Simulation summary

When cubic IrMn4Nb [F-43m, cubic] is calculated with r²SCAN, the calculated density is 10.1 g cm⁻³. When monoclinic C10H8N6 [P21, monoclinic] is calculated with r2SCAN+rVV10 shifted to the HSE06 gap, the static index of refraction (electronic only) is 1.86, the electronic contribution to the dielectric constant is 3.47, the n at 589 nm is 1.93, the long-wavelength birefringence is 0.421, the birefringence (λ = 589 nm) is 0.482 and the Abbe coefficient is 18. When monoclinic C14H10MnN6O4 [Cc, monoclinic] is calculated with r2SCAN+rVV10, the average Bader volume per Mn atom is 10.3 Å3, the average Bader volume per C atom is 10.4 Å3, the average Bader volume per O atom is 16.5 Å3, the average Bader volume per N atom is 13.2 Å3 and the average Bader volume per H atom is 5.7 Å3. We ran r2SCAN+rVV10 on Nb2O5(100) covered by hexagonal MoS2(0001) and found that its work of separation is 0.394 J/m^2, its minimum distance across the interface d_min is 2.98 Å and its dipole potential step across the interface is -0.300 eV. When the tetragonal BiCaO2I(100) surface [I4mm, tetragonal] (6.0 Å slab) is calculated with optB86b-vdW, the E_vac − E_CBM is 3.6 eV. We ran LDA on NiCu2Al [P4/mmm] and found that its lowest q = 0 optical phonon frequency ν_opt (minus sign if imaginary) is 182.4 1/cm. We ran r2SCAN with spin–orbit coupling on orthorhombic Ta2NiS5 (tantalum nickel sulfide) [Cmcm, orthorhombic] (remark: The undoped crystal's own electrons and holes change the coefficient by 10 μV/K or more up to 10²⁰ per cm³ at 300 K, up to 10²⁰ at 600 K and up to 10²¹ at 900 K, and the second set's often at heavier doping and lower temperature too. Those values, of which some even have their sign reversed, hang on the gap, and on giving electrons and holes the same relaxation time. r2SCAN usually makes a gap too narrow. HSE06 gives these bands a gap of 0.46 eV) and found that its S_c (undoped, 300 K) is 149 μV/K, its S_c (undoped, 600 K) is 147 μV/K and its S_c (undoped, 900 K) is 134 μV/K. When hexagonal Ni3Ge [P63/mmc, hexagonal] (+2.4% strain applied along the [1-100] axis) is calculated with PBEsol, the lowest q = 0 optical phonon frequency ν_opt (minus sign if imaginary) is 34.29 1/cm. We ran r²SCAN on orthorhombic EuSeO3Cl [Pnma, orthorhombic] (300 K) and found that its cutoff frequency for 50% of the phonon heat transport is 37 1/cm and its cutoff frequency for 90% of the phonon heat transport is 152 1/cm. When monoclinic Al2Zn4Ba3 [C2/m, monoclinic] is calculated with r²SCAN, the mean Bader charge on barium atoms is 1.11 e, the mean Bader charge on zinc atoms is -0.94 e and the mean Bader charge on aluminum atoms is 0.22 e. We ran r2SCAN+rVV10 on orthorhombic Al4ZnS7 [Pmn21, orthorhombic] (600 K) and found that its κ_L along a is 1.4 W/mK, its lattice thermal conductivity along the b axis is 1.5 W/mK and its κ_L,c is 2.1 W/mK. We ran a dielectric-dependent hybrid with spin–orbit coupling on β-Al1.25Ga0.75O3/β-Ga2O3 on β-Al1.25Ga0.75O3(010) (remark: this method failed a lab check: barrier for holes) and found that its valence band offset of the first layer with respect to the second layer is -0.065 eV. When Zr3Pd2 [P4/mbm] is calculated with r²SCAN, the width of the hyperbolic frequency range is 0.00 eV and the average interband contribution to Im(ε) in the 800–2500 nm range is 54. When the monoclinic TaInSr2O6(11-1) surface [C2/m, monoclinic] (terminated by Sr0.5O0.5 (out of Sr2O2), with O beneath, from the bulk band edges) is calculated with r²SCAN, the surface IP is 5.3 eV. We ran r²SCAN on orthorhombic Sn2Fe3 [Pnma, orthorhombic] and found that its resistivity–mean free path product along the worst axis is 21.5 ×10⁻¹⁶ Ω m² and its transport spin polarization P_t is 76 %. When hexagonal CuAgK2Te2 [P-6m2, hexagonal] is calculated with HSE06, the atomic volume is 31 A^3/atom.